Computed values

quadruple perovskite CaCu$_{3}$Mn$_{4}$O$_{12}$ was studied in r²SCAN+U, where its average phonon frequency of the Ca atoms equals 217 cm⁻¹, its average phonon frequency of the Cu atoms equals 222 cm⁻¹, its average phonon frequency of the Mn atoms equals 323 cm⁻¹ and its average phonon frequency of the O atoms equals 459 cm⁻¹. AgSe$_{2}$Y (P3m1) was studied in r²SCAN + spin-orbit coupling, where its spin-orbit splitting energy Δ$_{0}$ of the valence band equals 0.26 eV, its hole-band spin splitting equals 0.00 meV, its spin-splitting parameter α of the valence band equals 0.11 eV Å, its conduction band spin-splitting energy equals 0.00 meV and its spin-splitting coefficient α for conduction electrons equals 0.06 eV Å.